When IrNiCu₄ (space group P4/mmm) is calculated with SCAN+rVV10, the conventional cell volume is 69.08 Å³, the number of atoms in the cell is 6 and the volume per atom is 11.51 Å³.

When Ba₄MgSn₃O₁₂ (space group Im-3m) is calculated with r2SCAN, the conventional cell volume is 567.6 Å³ and the number of formula units Z is 2.

When MgAg₂GeSSe₃ (space group Cm) is calculated with HSE06, the conventional cell volume (Z = 2) is 402.5 Å³.

We ran LDA on MnIn (space group Pm-3m) (remark: not the ground state) and found that its conventional cell volume is 31.25 Å³, its number of atoms in the cell is 2 and its volume per atom is 15.63 Å³.

When MgY₄In₃ (space group I4/mmm) is calculated with r2SCAN, the conventional cell volume is 424.5 Å³ and the number of formula units Z is 2.

We ran r2SCAN on Er2HfS5 (space group C2/m) and found that its conventional cell volume is 401.6 Å³ and its number of atoms in the cell is 16.

We ran PBEsol on RbLiI₂ (space group Cmcm) and found that its conventional cell volume is 615.0 Å³ and its number of formula units Z is 4.

We ran PET-OMat-S (machine-learned potential) on AgCuZnGeSe₄ (space group I-4) and found that its conventional cell volume is 385.7 Å³ and its number of formula units Z is 2.

When Sb₂SeTe₂ (space group Pm) is calculated with MACE-MPA-0+D3(BJ) (machine-learned potential), the conventional cell volume is 297.6 Å³ and the number of atoms in the cell is 10.

We ran r2SCAN on V₄In₃ (space group P6/mmm) (remark: not the ground state; doubtful) and found that its conventional cell volume (Z = 1) is 121.6 Å³.

When L12 ScAl₃ (space group Pm-3m) is calculated with PBEsol, the conventional cell volume (Z = 1) is 67.51 Å³.

We ran r2SCAN on MgMn2 (space group P63/mmc) and found that its conventional cell volume (Z = 4) is 202.7 Å³.

We ran r2SCAN+U on LiTb2FeO6 (space group R-3) and found that its conventional cell volume (hexagonal axes, Z = 3) is 311.4 Å³.

We ran r2SCAN on Rb2NaCrI6 (space group P-3m1) and found that its conventional cell volume (10 atoms) is 427.7 Å³.

When Sr2MgP2 (space group Ibam) is calculated with LAK, the conventional cell volume (Z = 4) is 534.6 Å³.

When Li4GaBSb2 (space group R-3m) is calculated with PET-MAD-S 1.6 (machine-learned potential), the conventional cell volume (hexagonal axes, 48 atoms) is 825.3 Å³.

When YHfPt₆ (space group Amm2) is calculated with r2SCAN, the conventional cell volume is 796.5 Å³, the number of formula units Z is 6 and the volume per atom is 16.59 Å³.

When Pt₆NiBi (space group P4/mmm) is calculated with PBEsol, the conventional cell volume is 125.4 Å³ and the number of formula units Z is 1.

When FeRu (space group Pm-3m) is calculated with CHGNet 0.3.0 (machine-learned potential), the conventional cell volume (Z = 1) is 25.63 Å³.

We ran rVV10 on CdAu₂F₈ (space group C2/m) and found that its conventional cell volume (Z = 2) is 339.2 Å³.

When V₂W₂O₁₁ (space group R-3m) is calculated with MACE-MPA-0+D3(BJ) (machine-learned potential), the conventional cell volume (hexagonal axes, 45 atoms) is 663.1 Å³.

We ran PBEsol on LiAl₂Se₃Br (space group Cm) and found that its conventional cell volume (14 atoms) is 352.9 Å³.

We ran PBEsol on Pb₂Sn₃HgSe₆ (space group Cm) and found that its conventional cell volume (24 atoms) is 633.5 Å³.

We ran LDA on SrF₂ (space group Pnma) and found that its conventional cell volume (12 atoms) is 165.4 Å³ and its volume per atom is 13.78 Å³.